Calculated properties

compound	symmetry	theory	shear modulus [GPa]	Young's modulus [GPa]	Poisson ratio	density [g/cm³]	hydrostatic bulk modulus [GPa]	universal anisotropy index
C₁₉H₁₄N₂	P-1	r2SCAN+rVV10	4.1	11.0	0.35	1.35	11.5	6.7
NbMnRu2	Fm-3m	r2SCAN meta-GGA	97.5	255	0.31	9.82	225	0.16